Q: What does r2SCAN+rVV10 give for orthorhombic PbYb₂Se₄ in #62?
A: The n(Pb 6s) per atom summed over filled states is 1.9, the normalized first moment of the occupied Pb 6s projected density of states about E_F is -6.94 eV, the n(Pb 6p) per atom summed over filled states is 1.4, the n(Yb 5d) per atom summed over filled states is 1.9, the n(Yb 4f) per atom summed over filled states is 13.3 and the normalized first moment of the occupied Yb 4f projected density of states about E_F is -1.48 eV.

Q: What does r2SCAN+rVV10 give for tetragonal Tl₂CeSe₂Cl₂ in #139?
A: The n(Tl 6s) per atom summed over filled states is 1.9, the mean energy of the filled thallium 6s states measured from the valence band edge is -4.23 eV, the n(Tl 6p) per atom summed over filled states is 0.7, the n(Ce 5d) per atom summed over filled states is 2.1, the n(Ce 4f) per atom summed over filled states is 1.0 and the mean energy of the filled cerium 4f states measured from the valence band edge is -1.29 eV.

Q: What does r2SCAN give for hexagonal TaV in #194?
A: The n(Ta 5d) per atom summed over filled states is 4.1, the normalized first moment of the occupied Ta 5d projected density of states about E_F is -1.67 eV, the n(V 3d) per atom summed over filled states is 3.9 and the normalized first moment of the occupied V 3d projected density of states about E_F is -1.34 eV.

Task: estimate the r2SCAN result for monoclinic La₆CS₅ in #12.
Answer: n(La 5d) per atom summed over filled states 2.0, n(La 4f) per atom summed over filled states 0.2, normalized first moment of the occupied La 4f projected density of states about E_F -2.52 eV, n(C 2p) per atom summed over filled states 3.2, normalized first moment of the occupied C 2p projected density of states about E_F -1.73 eV and n(S 3p) per atom summed over filled states 4.5

Task: estimate the r2SCAN result for triclinic Ag₃(AsO₄)₂ in #2.
Answer: n(O 2p) per atom summed over filled states 4.9 and normalized first moment of the occupied O 2p projected density of states about E_F -3.63 eV

Q: What does r2SCAN give for tetragonal ordered Hf₀.₅Zr₀.₅Co in #123?
A: The n(Hf 5d) per atom summed over filled states is 3.2, the normalized first moment of the occupied Hf 5d projected density of states about E_F is -2.59 eV, the n(Zr 4d) per atom summed over filled states is 3.2, the normalized first moment of the occupied Zr 4d projected density of states about E_F is -2.45 eV, the n(Co 3d) per atom summed over filled states is 7.7 and the normalized first moment of the occupied Co 3d projected density of states about E_F is -2.48 eV.

Q: What does r2SCAN+rVV10 give for monoclinic RbBaHgBr₅ in #15?
A: The n(Br 4p) per atom summed over filled states is 5.7 and the mean energy of the filled bromine 4p states measured from the valence band edge is -0.91 eV.

Q: What does r2SCAN give for tetragonal Ca₂LaSnO in #123?
A: The n(Sn 5p) per atom summed over filled states is 3.7, the normalized first moment of the occupied Sn 5p projected density of states about E_F is -2.40 eV, the n(O 2p) per atom summed over filled states is 5.1 and the normalized first moment of the occupied O 2p projected density of states about E_F is -5.83 eV.

Q: What does r2SCAN give for Ca4Hg3Sb in I4/mmm?
A: The n(Hg 5d) per atom summed over filled states is 10, the normalized first moment of the occupied Hg 5d projected density of states about E_F is -7.69 eV, the n(Sb 5s) per atom summed over filled states is 1.8, the normalized first moment of the occupied Sb 5s projected density of states about E_F is -9.46 eV, the n(Sb 5p) per atom summed over filled states is 4.8 and the normalized first moment of the occupied Sb 5p projected density of states about E_F is -2.45 eV.

Task: estimate the r2SCAN+U result for monoclinic Na₂MnGeO₄ in #7.
Answer: n(O 2p) per atom summed over filled states 5.2 and mean energy of the filled oxygen 2p states measured from the valence band edge -2.85 eV

Q: What does r2SCAN+rVV10 give for orthorhombic FrLi₂As in #59?
A: The n(As 4s) per atom summed over filled states is 1.7, the mean energy of the filled arsenic 4s states measured from the valence band edge is -9.24 eV, the n(As 4p) per atom summed over filled states is 4.9 and the mean energy of the filled arsenic 4p states measured from the valence band edge is -1.10 eV.

Q: What does r2SCAN give for trigonal Mg₂Rh₃Ga in #164?
A: The n(Rh 4d) per atom summed over filled states is 8.7, the normalized first moment of the occupied Rh 4d projected density of states about E_F is -2.03 eV, the n(Ga 4s) per atom summed over filled states is 1.2, the normalized first moment of the occupied Ga 4s projected density of states about E_F is -6.97 eV, the n(Ga 4p) per atom summed over filled states is 2.4 and the normalized first moment of the occupied Ga 4p projected density of states about E_F is -3.36 eV.

Task: estimate the r2SCAN result for orthorhombic Ag₅GaAl in #63.
Answer: n(Ag 4d) per atom summed over filled states 9.8, normalized first moment of the occupied Ag 4d projected density of states about E_F -5.26 eV, n(Ga 4s) per atom summed over filled states 1.5, normalized first moment of the occupied Ga 4s projected density of states about E_F -6.44 eV, n(Ga 4p) per atom summed over filled states 2.5 and normalized first moment of the occupied Ga 4p projected density of states about E_F -3.19 eV

Task: estimate the r2SCAN result for rhombohedral YPd₃Al₉ in #155.
Answer: n(Y 4d) per atom summed over filled states 2.4, normalized first moment of the occupied Y 4d projected density of states about E_F -2.27 eV, n(Pd 4d) per atom summed over filled states 9.3, normalized first moment of the occupied Pd 4d projected density of states about E_F -4.64 eV, n(Al 3p) per atom summed over filled states 2.1 and normalized first moment of the occupied Al 3p projected density of states about E_F -3.54 eV

Task: estimate the r2SCAN+rVV10 result for Fr6H5I in C2/m.
Answer: n(H 1s) per atom summed over filled states 1.6, mean energy of the filled hydrogen 1s states measured from the valence band edge -0.41 eV, n(I 5p) per atom summed over filled states 5.7 and mean energy of the filled iodine 5p states measured from the valence band edge -2.08 eV

Task: estimate the r2SCAN result for hexagonal Mg₃Pd in #194.
Answer: n(Pd 4d) per atom summed over filled states 9.7 and normalized first moment of the occupied Pd 4d projected density of states about E_F -3.28 eV

Task: estimate the r2SCAN result for Ni3Pt2Cu in C2/m.
Answer: n(Ni 3d) per atom summed over filled states 8.8, normalized first moment of the occupied Ni 3d projected density of states about E_F -2.16 eV, n(Pt 5d) per atom summed over filled states 9.1, normalized first moment of the occupied Pt 5d projected density of states about E_F -3.72 eV, n(Cu 3d) per atom summed over filled states 9.7 and normalized first moment of the occupied Cu 3d projected density of states about E_F -2.75 eV

Task: estimate the r2SCAN result for orthorhombic ScTiPd₄ in #63.
Answer: n(Sc 3d) per atom summed over filled states 1.7, normalized first moment of the occupied Sc 3d projected density of states about E_F -2.83 eV, n(Ti 3d) per atom summed over filled states 2.7, normalized first moment of the occupied Ti 3d projected density of states about E_F -2.58 eV, n(Pd 4d) per atom summed over filled states 9.3 and normalized first moment of the occupied Pd 4d projected density of states about E_F -3.65 eV

Task: estimate the r2SCAN+rVV10 result for C4H6N2O6 in P-1.
Answer: n(N 2p) per atom summed over filled states 3.9 and mean energy of the filled nitrogen 2p states measured from the valence band edge -6.25 eV

Q: What does r2SCAN give for tetragonal ordered Rb₀.₅Na₀.₅N₂ in #141?
A: The n(Rb 4p) per atom summed over filled states is 6.0, the normalized first moment of the occupied Rb 4p projected density of states about E_F is -13.09 eV, the n(N 2p) per atom summed over filled states is 3.4 and the normalized first moment of the occupied N 2p projected density of states about E_F is -7.42 eV.

Q: What does r2SCAN+rVV10 give for monoclinic Nb₂WSeS₅ in #8?
A: The n(Nb 4d) per atom summed over filled states is 4.1, the n(W 5d) per atom summed over filled states is 4.8, the n(Se 4p) per atom summed over filled states is 4.2, the normalized first moment of the occupied Se 4p projected density of states about E_F is -2.72 eV, the n(S 3p) per atom summed over filled states is 4.4 and the normalized first moment of the occupied S 3p projected density of states about E_F is -3.17 eV.

Q: What does r2SCAN+rVV10 give for monoclinic Y₂Se₃ in #15?
A: The n(Y 4d) per atom summed over filled states is 1.8, the n(Se 4p) per atom summed over filled states is 4.7 and the mean energy of the filled selenium 4p states measured from the valence band edge is -1.85 eV.

Task: estimate the r2SCAN result for rhombohedral Sc₄MgCu₂Au in #166.
Answer: n(Sc 3d) per atom summed over filled states 2.0, normalized first moment of the occupied Sc 3d projected density of states about E_F -1.65 eV, n(Cu 3d) per atom summed over filled states 9.7, normalized first moment of the occupied Cu 3d projected density of states about E_F -3.11 eV, n(Au 5d) per atom summed over filled states 9.5 and normalized first moment of the occupied Au 5d projected density of states about E_F -5.53 eV

Task: estimate the r2SCAN result for tetragonal LaFeRhSi₂ in #119.
Answer: n(Rh 4d) per atom summed over filled states 8.4, normalized first moment of the occupied Rh 4d projected density of states about E_F -3.30 eV, n(Si 3p) per atom summed over filled states 2.9 and normalized first moment of the occupied Si 3p projected density of states about E_F -3.37 eV

Q: What does r2SCAN+rVV10 give for Rb4HgP2S8 in P-1?
A: The n(Rb 4p) per atom summed over filled states is 6.0, the mean energy of the filled rubidium 4p states measured from the valence band edge is -10.06 eV, the n(Hg 5d) per atom summed over filled states is 9.9, the mean energy of the filled mercury 5d states measured from the valence band edge is -6.87 eV, the n(P 3p) per atom summed over filled states is 2.8 and the n(S 3p) per atom summed over filled states is 4.8.

Q: What does r2SCAN give for monoclinic ZrTa₅C₆ in #12?
A: The n(Zr 4d) per atom summed over filled states is 2.9, the n(Ta 5d) per atom summed over filled states is 3.7, the n(C 2p) per atom summed over filled states is 3.4 and the normalized first moment of the occupied C 2p projected density of states about E_F is -4.70 eV.

Task: estimate the r2SCAN result for CsBaPO4 in P21/m.
Answer: n(Cs 5p) per atom summed over filled states 6.0, mean energy of the filled cesium 5p states measured from the valence band edge -6.56 eV, n(Ba 5p) per atom summed over filled states 5.9, mean energy of the filled barium 5p states measured from the valence band edge -10.28 eV, n(P 3p) per atom summed over filled states 1.1 and mean energy of the filled phosphorus 3p states measured from the valence band edge -4.17 eV

Q: What does r2SCAN give for Mn3Fe in Amm2?
A: The n(Mn 3d) per atom summed over filled states is 5.6, the normalized first moment of the occupied Mn 3d projected density of states about E_F is -3.15 eV, the n(Fe 3d) per atom summed over filled states is 6.8 and the normalized first moment of the occupied Fe 3d projected density of states about E_F is -2.30 eV.

Task: estimate the r2SCAN result for triclinic CeZr₇O₁₆ in #1.
Answer: n(Ce 5d) per atom summed over filled states 1.4, mean energy of the filled cerium 5d states measured from the valence band edge -3.20 eV, n(Ce 4f) per atom summed over filled states 0.9, mean energy of the filled cerium 4f states measured from the valence band edge -1.52 eV, n(Zr 4d) per atom summed over filled states 1.7 and mean energy of the filled zirconium 4d states measured from the valence band edge -3.12 eV

Task: estimate the r2SCAN result for monoclinic Ni₇Ge₃ in #12.
Answer: n(Ni 3d) per atom summed over filled states 8.9, normalized first moment of the occupied Ni 3d projected density of states about E_F -2.16 eV, n(Ge 4s) per atom summed over filled states 1.5, normalized first moment of the occupied Ge 4s projected density of states about E_F -10.06 eV, n(Ge 4p) per atom summed over filled states 3.1 and normalized first moment of the occupied Ge 4p projected density of states about E_F -4.99 eV

Task: estimate the r2SCAN result for tetragonal CoPdGa₂ in #123.
Answer: n(Co 3d) per atom summed over filled states 8.0, normalized first moment of the occupied Co 3d projected density of states about E_F -2.03 eV, n(Pd 4d) per atom summed over filled states 9.3, normalized first moment of the occupied Pd 4d projected density of states about E_F -3.85 eV, n(Ga 4s) per atom summed over filled states 1.0 and normalized first moment of the occupied Ga 4s projected density of states about E_F -7.90 eV

Task: estimate the r2SCAN+rVV10 result for triclinic C₂₀H₁₀ClN₅OS in #2.
Answer: n(C 2p) per atom summed over filled states 2.6, mean energy of the filled carbon 2p states measured from the valence band edge -5.03 eV, n(H 1s) per atom summed over filled states 0.6, mean energy of the filled hydrogen 1s states measured from the valence band edge -6.07 eV, n(O 2p) per atom summed over filled states 4.6 and mean energy of the filled oxygen 2p states measured from the valence band edge -3.72 eV